Simulation summary

- Nb4 Ta2 Ti1 in #12: PET-OMat-S (machine-learned potential) cell volume 253.8 Å³, number of formula units Z 2, volume per atom 18.13 Å³
- CdZnSe2 in P3m1: PBE+D4 cell volume 102.6 Å³, number of formula units Z 1, volume per atom 25.64 Å³